Computed values

crystal; symmetry; method; result
alpha-SnO; P4/nmm; r2SCAN+rVV10; unit cell volume (Z = 2) 68.96 Å³
tetragonal Cs2 Cu2 F7 K1; I4/mmm; r2SCAN+U; unit cell volume (Z = 2) 393.6 Å³
epsilon-HfH2; I4/mmm; GGA-PBEsol; "unit cell volume 50.63 Å³; number of formula units Z 2"
BaPt5Ge2; Immm; r²SCAN; unit cell volume (Z = 2) 294.1 Å³
hexagonal Al1 La1 Zn1; P-6m2; GGA-PBEsol; "unit cell volume 68.84 Å³; number of atoms in the cell 3"
tetragonal Cd1 Li2 O4 Ti1; I-42m; r2SCANh; "unit cell volume (16 atoms) 188.2 Å³; volume per atom 11.76 Å³"
KGaPH; P3m1; SOGGA11-X; "unit cell volume 80.65 Å³; number of formula units Z 1"
rhombohedral In1 O3 Sc1; R-3; GGA-PBEsol; "unit cell volume (hexagonal axes) 391.9 Å³; number of atoms in the cell 30"
rhombohedral Hg2 Mg3 Se5; R3m; SevenNet-0 (machine-learned potential); "unit cell volume (hexagonal axes) 854.5 Å³; number of atoms in the cell 30"
luzonite-type InGa3P4; -; PET-OMAD-S (machine-learned potential); unit cell volume (8 atoms) 171.0 Å³
tetragonal Co3 Fe4 Rh1; P4/mmm; GGA-PBEsol; "unit cell volume (8 atoms) 92.30 Å³; volume per atom 11.54 Å³"
orthorhombic Mg2 Sr1 Zn1; Cmcm; r²SCAN; "unit cell volume 428.2 Å³; number of formula units Z 4; volume per atom 26.76 Å³"
orthorhombic Ca5 S1 Te4; Immm; r2SCAN+rVV10; "unit cell volume 601.8 Å³; number of atoms in the cell 20; volume per atom 30.09 Å³"
hexagonal Ge1 Si1; P6_3/mmc; GGA-PBE; unit cell volume (4 atoms) 73.21 Å³
zinc-blende GaAs; F-43m; r2SCANh; "unit cell volume 180.8 Å³; number of formula units Z 4"
tetragonal I1 Sc1; P4/nmm; r2SCAN+rVV10; unit cell volume (4 atoms) 115.0 Å³
rhombohedral Ba2 La1 O6 Sb1; R-3; r²SCAN; "unit cell volume (hexagonal axes) 484.8 Å³; number of formula units Z 3"
monoclinic As4 Ca1 Ni4 Sr1; C2/m; SevenNet-0 (machine-learned potential); "unit cell volume 344.8 Å³; number of formula units Z 2"
C15 NbCr2; Fd-3m; revTPSS; unit cell volume (24 atoms) 324.0 Å³
triclinic B2 Fe2 O5; P-1; PBE0; "unit cell volume 182.2 Å³; number of formula units Z 2"
triclinic Co3 Na3 O12 Te2; P-1; r2SCAN+rVV10; unit cell volume (20 atoms) 208.2 Å³
monoclinic Ca1 S3 Sn2 Sr1 Te1; Pm; r²SCAN; "unit cell volume 230.3 Å³; number of atoms in the cell 8"
tetragonal La1 Na1 O6 Zr2; P4/mmm; optB88-vdW; unit cell volume (10 atoms) 140.5 Å³
tetragonal Hf2 Ir1 Si2; P4/mbm; r²SCAN; "unit cell volume 161.5 Å³; number of formula units Z 2"